Calculated properties

* SrHfB2O6 in R-3: r²SCAN+U, at the excited state's structure depth of the Eu²⁺ 5d level below the conduction band minimum 0.60 eV